DFT results

r2SCAN+rVV10 run on GeI2 [P63mc] finished: conventional cell volume (6 atoms) = 213.4 Å³, volume per atom = 35.56 Å³
PET-OMat-S+D3(BJ) (machine-learned potential) run on trigonal Cd₄Se₃Te [P3m1] finished: conventional cell volume = 241.3 Å³, number of formula units Z = 1, volume per atom = 30.16 Å³
r2SCAN+D3 run on Na3As-type sodium antimonide finished: conventional cell volume (8 atoms) = 225.7 Å³
GAM run on KNaNb2S6 [Cm] finished: conventional cell volume = 500.5 Å³, number of atoms in the cell = 20
rev-vdW-DF2 run on CdZn3Te4 [P-43m] finished: conventional cell volume = 249.7 Å³, number of atoms in the cell = 8
r2SCAN+D4 run on monoclinic Ga₄SiO₈ [C2/m] finished: conventional cell volume = 269.4 Å³, number of formula units Z = 2
DFT (PBEsol) run on tetragonal ScTiPd₆ [P4/mmm] finished: conventional cell volume = 118.9 Å³, number of atoms in the cell = 8, volume per atom = 14.87 Å³
MACE-MPA-0+D3(BJ) (machine-learned potential) run on monoclinic GaAl₆P₇ [Cm] finished: conventional cell volume = 564.5 Å³, number of formula units Z = 2, volume per atom = 20.16 Å³
SevenNet-0 (machine-learned potential) run on monoclinic MgGa₂GeN₄ [Pm] finished: conventional cell volume = 95.29 Å³, number of atoms in the cell = 8
r2SCAN meta-GGA run on tetragonal AgCuSn [I4mm] finished: conventional cell volume (6 atoms) = 106.6 Å³, volume per atom = 17.77 Å³
rVV10 run on InGaAt6 [C2] finished: conventional cell volume = 663.7 Å³, number of formula units Z = 2
revPBE run on rhombohedral Cu₃TaSe₃S [R3m] finished: conventional cell volume (hexagonal axes) = 577.9 Å³, number of atoms in the cell = 24
DFT-LDA run on zinc-blende SnGe finished: conventional cell volume = 221.5 Å³, number of formula units Z = 4
TM run on tetragonal VRuMn₂ [P4/mmm] (remark: not the ground state; doubtful) finished: conventional cell volume (Z = 1) = 49.99 Å³
DFT-LDA run on Mo₂GaC MAX phase [P6₃/mmc] finished: conventional cell volume (8 atoms) = 102.1 Å³, volume per atom = 12.76 Å³
r2SCAN meta-GGA run on orthorhombic Ni₃Rh₂Cu [Fddd] finished: conventional cell volume (48 atoms) = 573.6 Å³
PET-MAD-S 1.6 (machine-learned potential) run on orthorhombic Sc₂Pd₂Ge₃ [Cmcm] finished: conventional cell volume (28 atoms) = 491.1 Å³, volume per atom = 17.54 Å³
r2SCAN+D3(BJ) run on trigonal InB₂PAs₂ [P3m1] finished: conventional cell volume (Z = 1) = 102.5 Å³
rigid-ion Morse (force field) run on rhombohedral Zn₂SnSiO₆ [R3] finished: conventional cell volume (hexagonal axes) = 295.9 Å³, number of atoms in the cell = 30
r2SCAN meta-GGA run on hexagonal Fe₆SiGe₂ [P6̄2m] finished: conventional cell volume = 109.4 Å³, number of formula units Z = 1, volume per atom = 12.15 Å³
RPBE run on MnFeB2 [Pmc21] finished: conventional cell volume (Z = 2) = 66.73 Å³
MACE-MPA-0+D3(BJ) (machine-learned potential) run on orthorhombic Sr₂ScNbO₆ [Pmm2] finished: conventional cell volume = 136.4 Å³, number of formula units Z = 1
DFT-LDA run on monoclinic Cs₂TiF₂Br₄ [C2/m] finished: conventional cell volume (Z = 2) = 508.9 Å³
r2SCAN meta-GGA run on tetragonal zirconium silicon selenide [P4/nmm] finished: conventional cell volume = 112.7 Å³, number of formula units Z = 2, volume per atom = 18.79 Å³